Calculated properties

Q: What does r2SCAN+rVV10 give for CrSn3P4 (space group R-3m)?
A: The density is 5.62 g/cm³, the energy above competing phases is 134 meV/atom, the cohesive energy is 3.62 eV/atom and the states at Fermi level is 0.33 per eV per atom.

Task: estimate the PET-MAD-S 1.6 (machine-learned potential) result for Hf2ZrWN4 (space group Pmm2).
Answer: bulk modulus 251 GPa

Q: What does r2SCAN give for Co4CuNb (space group F-43m, cubic)?
A: The net moment is 0.91 μB/atom.

Task: estimate the r2SCAN shifted to the HSE06 gap + spin-orbit coupling result for F2O5Pa2Rb2 (space group I4/mmm, tetragonal).
Answer: refractive index at long wavelengths 1.75, electronic permittivity 3.05, refractive index at 589 nm 1.77, birefringence at long wavelengths 0.077, birefringence at 589 nm 0.084 and Abbe number 37